Calculations on Al5 As6 Ga1 [Pmm2] with PET-OMAD-S (machine-learned potential) yield a volume of the conventional unit cell (12 atoms) of 274.5 Å³ and a volume per atom of 22.88 Å³.
Calculations on L12 Ni3Si with GFN1-xTB (tight binding) yield a volume of the conventional unit cell of 50.40 Å³ and a number of formula units Z of 1.
With SevenNet-0 (machine-learned potential), we obtain for ordered Hf0.5Zr0.5GeO4 [P-4m2] a volume of the conventional unit cell (12 atoms) of 131.8 Å³.
With r2SCAN+D3(BJ)-ATM, we obtain for HfSeTe [P3m1] a volume of the conventional unit cell of 84.96 Å³, a number of atoms in the cell of 3 and a volume per atom of 28.32 Å³.
Calculations on I6 Ti1 Zr1 [C2/m] with r2SCAN+U+rVV10 yield a volume of the conventional unit cell of 611.2 Å³ and a number of formula units Z of 2.
With rVV10, we obtain for Mo1 Se1 Te1 [P6_3mc] a volume of the conventional unit cell (6 atoms) of 142.8 Å³.
Calculations on C6 Ge3 Si1 [Cm] with GFN1-xTB (tight binding) yield a volume of the conventional unit cell of 216.2 Å³ and a number of formula units Z of 2.
Calculations on NaCl-type CsH with r2SCAN yield a volume of the conventional unit cell (Z = 4) of 260.3 Å³ and a volume per atom of 32.54 Å³.
With PBE, we obtain for wurtzite AlP [P63mc] a volume of the conventional unit cell of 83.71 Å³, a number of atoms in the cell of 4 and a volume per atom of 20.93 Å³.
Calculations on As2 Cu1 U1 [P4/nmm] with PET-OMat-S (machine-learned potential) yield a volume of the conventional unit cell (8 atoms) of 150.0 Å³ and a volume per atom of 18.75 Å³.
With MACE-MPA-0 (machine-learned potential), we obtain for Ag5 Sr1 [F-43m] a volume of the conventional unit cell of 523.0 Å³ and a number of formula units Z of 4.
With r2SCAN, we obtain for Cu2 Hf1 [P6/mmm] a volume of the conventional unit cell (Z = 1) of 44.19 Å³.
With r2SCAN, we obtain for Ge1 Pd2 Si1 V2 [Pmc2_1] a volume of the conventional unit cell of 173.4 Å³ and a number of formula units Z of 2.
Calculations on Al1 Ga1 In2 O6 [Cm] with r2SCAN yield a volume of the conventional unit cell of 231.5 Å³ and a number of formula units Z of 2.
With r2SCAN+rVV10, we obtain for Cl10 Dy6 Pt1 [P-1] a volume of the conventional unit cell (17 atoms) of 460.5 Å³ and a volume per atom of 27.09 Å³.
Calculations on La2 Mg1 O4 [Cmce] with HSE06 yield a volume of the conventional unit cell of 383.3 Å³ and a number of formula units Z of 4.
Calculations on Be2SeTe [I-42d] with PBEsol yield a volume of the conventional unit cell of 309.1 Å³ and a number of formula units Z of 4.
With r2SCAN, we obtain for BaHg [Pm-3m] a volume of the conventional unit cell of 71.81 Å³ and a number of atoms in the cell of 2.
With HSE06, we obtain for Br1 Cl2 K1 [R-3m] a volume of the conventional unit cell (hexagonal axes) of 362.9 Å³ and a number of formula units Z of 3.
With SevenNet-l3i5 (machine-learned potential), we obtain for cubic perovskite PbSnO3 [Pm-3m] a volume of the conventional unit cell (Z = 1) of 70.23 Å³ and a volume per atom of 14.05 Å³.
Calculations on Al1 Co1 Ga1 O4 [P4_122] with r2SCAN+U yield a volume of the conventional unit cell (28 atoms) of 278.9 Å³.
Calculations on ordered Si0.5Ge0.5 [P6_3mc] with GFN1-xTB (tight binding) yield a volume of the conventional unit cell (12 atoms) of 277.7 Å³.
With r2SCAN, we obtain for Cl6 Gd1 K1 Rb2 [Fm-3m] a volume of the conventional unit cell of 1400 Å³, a number of formula units Z of 4 and a volume per atom of 34.99 Å³.
With r2SCAN+rVV10, we obtain for O1 Pb1 Ra3 [Pm-3m] a volume of the conventional unit cell (Z = 1) of 178.8 Å³.